Calculated properties

Formula, Symmetry, System, Theory, Remark, Result, measured
C13H10N4Te5, "C2, No. 5", +1.5% isotropic strain within the (010) plane, HSE06+D3, -, cell volume per atom 15.5 Å³/atom, -
La2Ni2Ge2C, "C2/m, No. 12", -, DFT (r2SCAN), -, "ħω_p (intraband, unscreened) 3.31 eV; minimum unscreened plasma energy over polarizations 2.62 eV; ħω of the lowest plasmon 13.72 eV; solar absorptance at zero transmittance 48 %; visible transmittance T_vis at a film thickness of 10 nm 31 %; width of the hyperbolic region 0.00 eV", -
CaNb2O6, Pbam, -, DFT (r2SCAN), -, C11 194 GPa; C12 87.2 GPa; C13 103 GPa; C22 132 GPa; C23 81.1 GPa; C33 323 GPa, -
C18H48GeSi3Sn, "R3, No. 146", -, r2SCAN+SOC, -, spin-orbit splitting energy Δ0 of the valence band 0.17 eV; spin-orbit-induced spin splitting in the valence band 16 meV; valence-band spin-splitting coefficient α 0.14 eV Å; conduction-band spin splitting 0.00 meV, -
ScAgPo2, "P-3m1, No. 164", -, r2SCAN+rVV10, -, E_hull 36 meV/atom; E_coh per atom 3.73 eV per atom; density 8.41 g/cm^3; formation energy with SOC -0.565 eV per atom, -
Y2VO4(PO4), "I-4m2, No. 119", -, hybrid DFT (HSE06), -, electronic dielectric constant 3.40; real part of the refractive index 1.84; double refraction 0.153; sub-bandgap reflectance 0.088; αe 16.1 Å³ per formula unit, -
Am5CmN6, "C2/m, No. 12", -, DFT (r2SCAN), -, Bader volume averaged over Am sites 18.0 Å^3; Bader basin volume averaged over Cm sites 17.7 Å^3; Bader volume averaged over N sites 13.4 Å^3, -
KBa3TaO6, R-3c, -, DFT (r2SCAN), -, VB1–VB2 splitting 0.00 eV, -
HfNbGeC, "P-3m1, No. 164", -, DFT (r2SCAN), -, NN Nb–C separation 2.21 angstrom; NN Hf–C separation 2.27 angstrom; NN Nb–Ge separation 2.75 angstrom, -
ScWRu2, "P4/mmm, No. 123", -, DFT (r2SCAN), -, PDOS(EF) of scandium 3d orbitals per eV per atom of Sc 0.12; PDOS(EF) of tungsten 5d orbitals per eV per atom of W 1.16; PDOS(EF) of ruthenium 4d orbitals per eV per atom of Ru 0.72, -
alpha-quartz SiO2, P3221, C on O's site next to interstitial Li, DFT (r2SCAN), -, "binding energy of the complex (C_O (q = -1) + Li_i (q = +1) ⇌ (C_O-Li_i) (q = 0), positive if bound) 1.69 eV; binding energy of the complex (C_O (q = -2) + Li_i (q = +1) ⇌ (C_O-Li_i) (q = -1), positive if bound) 3.05 eV", -
ZnAlON, Pca21, -, DD-RSH-CAM with spin-orbit coupling, -, theoretical Eg 4.71 eV, -
Mn3Cu3Se8, "R-3m, No. 166", "neutral Cu monovacancy (V_Cu) (6-fold site), 28-site supercell", PBEsol+DMFT, -, largest long-lived d-shell local moment in the paramagnetic state 3.266 μB; largest equal-time local magnetic moment of any d shell 3.492 μB, -
Ba4Mg3Zn2, "C2/m, No. 12", -, DFT (r2SCAN), -, ħω_p 2.16 eV; root mean square (RMS) electron velocity on the Fermi surface 3.31 ×10⁵ m/s; product of resistivity and mean free path 39.2 ×10⁻¹⁶ Ω m²; min. plasma freq. 1.27 eV; largest principal value of ωp 3.09 eV; ρ × λ (best axis) 21.6 ×10⁻¹⁶ Ω m², -
Ba8P5I, "I-4, No. 82", -, r2SCAN+rVV10, -, E_hull 0.0 meV/atom; E_coh per atom 4.05 eV per atom; density 4.79 g/cm^3; formation energy with SOC -1.406 eV per atom, "Ba1.6PI0.2 (alloy, anti-Th3P4 type, I-43d): density 4.7 g/cm³"
PdAu2Bi4, "C2/m, No. 12", -, r2SCAN+rVV10, -, palladium electric field gradient (Vzz) -4.73 ×10²¹ V/m²; asymmetry parameter η of the Pd EFG tensor 0.42; magnitude of the Pd quadrupole coupling constant 75.4 MHz; highest Pd NQR frequency 21.9 MHz, -
BaCoIO6, "P312, No. 149", -, DFT (r2SCAN), -, E_hull 0.0 meV/atom; E_coh per atom 4.18 eV per atom; density 5.39 g/cm^3; formation energy with SOC -1.383 eV per atom, -
Zr2Co, "Pnma, No. 62", -, DFT (r2SCAN), -, cobalt electric field gradient (Vzz) 3.37 ×10²¹ V/m²; asymmetry parameter η of the Co EFG tensor 0.49; magnitude of the Co quadrupole coupling constant 34.3 MHz; highest Co NQR frequency 7.15 MHz, -
Mg6AgAu5, "Cmmm, No. 65", -, DFT (r2SCAN), -, NN Mg–Au separation 2.79 angstrom; NN Mg–Ag separation 2.86 angstrom, -
NaTmBr4, "P2/m, No. 10", -, r2SCAN+rVV10 shifted to the HSE06 gap, 4f levels left out, direct absorption onset at α = 1 μm⁻¹ 5.26 eV; theoretical offset of the absorption onset above the band gap 0.72 eV; direct absorption onset at α = 10 μm⁻¹ 5.83 eV; α at 589 nm (direct transitions only) 0.00 per μm; limiting efficiency of a 0.5-micrometre-thick solar cell based on the direct absorption spectrum 0.0 %, -
anti-ThCr2Si2-type La2BiO2, -, La 3d5/2, hybrid DFT (HSE06), -, electron binding energy with the Fermi level taken as zero 826.67 eV, -
Nb2MoO7, "P21/c, No. 14", -, r2SCAN+rVV10, -, cell volume per atom 11.7 Å³/atom, -
La4HfN5, "I4, No. 79", -, DFT (r2SCAN), -, lanthanum electric field gradient (Vzz) -10.3 ×10²¹ V/m²; asymmetry parameter η of the La EFG tensor 0.78; magnitude of the La quadrupole coupling constant 51.5 MHz; highest La NQR frequency 10.3 MHz; hafnium electric field gradient (Vzz) 27.3 ×10²¹ V/m²; asymmetry parameter η of the Hf EFG tensor 0.00, -
PdCu3(100) on HfS2(0001), -, -, r2SCAN+rVV10, -, shortest film–substrate distance 2.31 angstrom; potential step due to the interface dipole -0.28 eV, -
KGa3Br8, "C2/m, No. 12", -, r2SCAN+rVV10, -, E_hull 48 meV/atom; E_coh per atom 2.87 eV per atom; density 3.59 g/cm^3, -
Sr2CaAs4, Fdd2, (010) surface, DFT (r2SCAN), -, "r2SCAN E_ads(NH3, molecular) -0.82 eV", -
Mo2O3F, "Cmcm, No. 63", -, r2SCAN+U, -, C11 430 GPa; C12 41.0 GPa; C13 163 GPa; C22 295 GPa; C23 138 GPa; C33 399 GPa, -
PdSiF6, R-3m, -, DFT-PBEsol, -, lowest Γ-point phonon frequency excluding acoustic modes (imaginary reported as negative) -191.5 1/cm, -
BaNp2S4, Cmcm, -, r2SCAN+rVV10, -, Bader volume averaged over Ba sites 26.4 Å^3; Bader volume averaged over Np sites 21.1 Å^3; Bader volume averaged over S sites 30.3 Å^3, -
YPaFe4, "F-43m, No. 216", -, DFT (r2SCAN), -, cell volume per atom 16.2 Å³/atom, -
BaPdPt, "Imma, No. 74", -, DFT (r2SCAN), -, "real part ε1 of the complex permittivity for 633 nm light 5.6; optical dielectric constant (imaginary part, 633 nm) 24", -
Bi4InTe7, P-3m1, -, "r2SCAN, with independent particles", -, extinction coefficient k of the film at 193 nm 1.11; index of refraction of the film at 193 nm 1.29, -